First-principles data

Calculations on ZnIn2Te4 in I-4 with r2SCAN+rVV10 and r2SCAN yield a largest longitudinal e of 0.16 C/m², a largest longitudinal d of 3.5 pC/N, a largest shear d of 6.6 pC/N, a size of hydrostatic d of 0.0 pC/N, a largest longitudinal g of 33.7 mV m/N and a largest thickness coupling k2 of 0.4 %.
With r2SCAN+rVV10 and r2SCAN, we obtain for Ba₂MgAsP in Cmc2₁ a largest longitudinal e of 0.45 C/m², a largest longitudinal d of 15.8 pC/N, a largest shear d of 25.5 pC/N, a size of hydrostatic d of 1.2 pC/N, a largest longitudinal g of 106 mV m/N and a largest thickness coupling k2 of 2.5 %.
With r2SCAN+U and HSE06, we obtain for NiS3O9 in Cc a largest longitudinal e of 0.18 C/m², a largest longitudinal d of 6.1 pC/N, a largest shear d of 11.4 pC/N, a largest longitudinal g of 127 mV m/N, a largest thickness coupling k2 of 1.6 % and a largest shear thickness coupling k2 of 2.6 %.
Calculations on Sc₂Zr₈O₁₉ in P-4m2 with r2SCAN yield a largest longitudinal e of 0.62 C/m², a largest longitudinal d of 7.3 pC/N, a largest shear d of 19.1 pC/N, a size of hydrostatic d of 0.0 pC/N, a largest longitudinal g of 18.5 mV m/N and a largest thickness coupling k2 of 0.3 %.